First-principles data

According to optPBE-vdW, Cu₂FeNi (space group P4mm) has a volume of the conventional unit cell of 47.05 Å³ and a number of formula units Z of 1.

At the optB88-vdW level, MoCu2 (space group I4/mmm) shows a volume of the conventional unit cell (6 atoms) of 79.33 Å³ and a volume per atom of 13.22 Å³.